GGA-PBEsol predicts that Sr$_{2}$VNbO$_{6}$ in P4/mmm, tetragonal (remark: another spin order may be lower) has a net moment of 1.62 μB/formula unit. r²SCAN predicts that GeCr2O4 in I212121 has a net moment of 0.00 μB/formula unit. r2SCAN+U predicts that Ge$_{2}$VO$_{6}$ in C2/c, monoclinic has a net moment of 1.00 μB/formula unit. r2SCAN+D4 predicts that PtB in R-3m has a net moment of 0.00 μB/formula unit. r2SCAN+rVV10 gives FeTiTe3 in P21/m a net moment of 0.00 μB/formula unit. r²SCAN predicts that Ra$_{2}$LaBiO$_{6}$ in C2/m, monoclinic has a net moment of 0.00 μB/formula unit. r²SCAN gives Sc$_{6}$Cu$_{17}$Al$_{7}$ in Fm-3m, cubic a net moment of 0.00 μB/formula unit. r²SCAN predicts that Mn$_{3}$FeAl$_{4}$ in P4/mmm, tetragonal has a net moment of 0.85 μB/formula unit. r2SCAN+rVV10 gives LaRhSe in P2$_{1}$3, cubic a net moment of 0.00 μB/formula unit. HSE06+D3 gives PdAs$_{2}$O$_{6}$ (palladium metaarsenate) in P-31m, trigonal a net moment of 0.00 μB/formula unit. r2SCAN+rVV10 gives ScTe$_{5}$ in Cmcm, orthorhombic a net moment of 0.00 μB/formula unit. r²SCAN predicts that Bi$_{4}$Si$_{3}$S$_{12}$ in I-43d, cubic has a net moment of 0.00 μB/formula unit. r²SCAN predicts that Hf$_{3}$Ta$_{3}$C$_{5}$ in Cm, monoclinic has a net moment of 0.00 μB/formula unit. GGA-PBE predicts that FeCoNi2B2 in Fmm2 has a net moment of 3.16 μB/formula unit. r²SCAN predicts that Ra$_{5}$Hf$_{12}$N$_{18}$ in P-31m, trigonal has a net moment of 0.00 μB/formula unit. r2SCAN+rVV10 predicts that B$_{2}$AsP in I-42d, tetragonal has a net moment of 0.00 μB/formula unit. r²SCAN gives antiperovskite Ca$_{3}$BiN a net moment of 0.00 μB/formula unit. HSE06+D3 predicts that CdCl2-type nickel(II) chloride (remark: D3 may have made this false; in its own antiferromagnetic order) has a net moment of 0.00 μB/formula unit. r2SCAN+rVV10 predicts that GaSn$_{2}$Ge$_{2}$ in I-4, tetragonal has a net moment of 0.00 μB/formula unit. r2SCANh gives InNbO4 in P2/c a net moment of 0.00 μB/formula unit. r2SCAN+U predicts that MnF$_{2}$ (manganese difluoride) in Fm-3m, cubic has a net moment of 0.00 μB/formula unit. PW91 gives CoCd$_{2}$ in Fddd, orthorhombic (remark: another spin order may be lower) a net moment of 1.05 μB/formula unit. r²SCAN predicts that K$_{2}$GeTeO$_{6}$ in R3, rhombohedral has a net moment of 0.00 μB/formula unit. r²SCAN predicts that NaTl$_{4}$Np$_{3}$O$_{12}$ in Im-3m, cubic has a net moment of 0.00 μB/formula unit. r²SCAN gives Ca3Ta4O12F2 in R-3m a net moment of 0.00 μB/formula unit. HSE06 gives Mo$_{2}$O$_{3}$ (molybdenum sesquioxide) in R-3c, rhombohedral a net moment of 0.00 μB/formula unit. r2SCANh gives MgZnS$_{2}$ in Pna2$_{1}$, orthorhombic a net moment of 0.00 μB/formula unit. GGA-PBE gives Co$_{2}$CrSi in Fm-3m, cubic a net moment of 4.0 μB/formula unit. r²SCAN gives BeMnO$_{3}$ in R-3c, rhombohedral a net moment of 0.00 μB/formula unit. r2SCAN+rVV10 gives Li$_{2}$SrNpCl$_{8}$ in P2/m, monoclinic a net moment of 3.0 μB/formula unit. r²SCAN predicts that Mo$_{2}$P (dimolybdenum phosphide) in Pmmn, orthorhombic has a net moment of 0.00 μB/formula unit. rVV10 predicts that FeRh$_{4}$ZnSn$_{2}$ in P4/mmm, tetragonal (remark: not the ground state) has a net moment of 3.92 μB/formula unit.